{"formula": "Lu2CdS4 thiospinel", "xc": "PBEsol, with the gap widened to HSE06's", "ε_∞ (scissor-corrected to the HSE06 gap)": 5.5, "static permittivity ε_s (HSE06-corrected band gap)": 13.8}